First-principles data

* La₅SbBi₄ [I4/m]: MACE-MPA-0 (machine-learned potential) conventional cell volume 736.2 Å³, number of atoms in the cell 20, volume per atom 36.81 Å³
* ScMn₆P₄ [P-6m2]: DFT-PBE conventional cell volume (Z = 1) 134.3 Å³
* GaAl2N3 [P3m1]: DFT-PBEsol conventional cell volume 64.75 Å³, number of atoms in the cell 6
* Co₄SiGe [Pmc2₁]: PET-OMat-S (machine-learned potential) conventional cell volume 133.5 Å³, number of formula units Z 2
* Hf₃Ti₂Zn₃ [Immm]: DFT-r2SCAN conventional cell volume (16 atoms) 283.8 Å³, volume per atom 17.74 Å³
* Mg15V2O18 [C2/m]: r2SCAN+U conventional cell volume 665.7 Å³, number of formula units Z 2
* Au2Pb [Fd-3m]: DFT-PBE conventional cell volume (Z = 8) 532.9 Å³
* Cu₁₂Hg₅BeIn₁₂S₃₀ [Cm]: r2SCANh conventional cell volume (Z = 2) 2598 Å³